Calculated properties

r2SCAN run on Cd1 Ir5 (P4/mmm) finished: unit cell volume (6 atoms) = 89.82 Å³, volume per atom = 14.97 Å³
r2SCAN+rVV10 run on Cu1 La1 Si1 Te4 (P-1) finished: volume of the unit cell (28 atoms) = 851.5 Å³, volume per atom = 30.41 Å³
r2SCAN run on Ga1 Ir1 Se3 (Pnma) finished: conventional cell volume = 491.6 Å³, number of formula units Z = 4, volume per atom = 24.58 Å³
r2SCAN run on Al1 Pd6 Se2 (I4mm) finished: unit-cell volume (Z = 2) = 305.3 Å³, volume per atom = 16.96 Å³
r2SCAN run on Co4 Hf1 Ni4 Zn4 Zr3 (P-43m) finished: cell volume V = 217.0 Å³, number of formula units Z = 1
HSE06 run on SrAg2SnS4 (I222) finished: volume of the unit cell (16 atoms) = 389.3 Å³
Hartree-Fock run on Cs3 F3 O3 W1 (R3) finished: unit cell volume (hexagonal axes) = 703.2 Å³, number of atoms in the cell = 30
r2SCAN run on Br1 H2 K3 (P-3m1) finished: unit cell volume (Z = 1) = 164.3 Å³